DFT results

compound  symmetry  theory  onset of direct absorption at 1 per μm [eV]  computed onset above band gap [eV]  onset of direct absorption at 10 per μm [eV]  direct absorption at 589 nm [per μm]  efficiency of an ideal solar cell 0.5 μm thick by direct absorption [%]
orthorhombic ScPuO3  #62  r²SCAN shifted to the HSE06 gap  3.13  0.16  3.45  0.00  3.3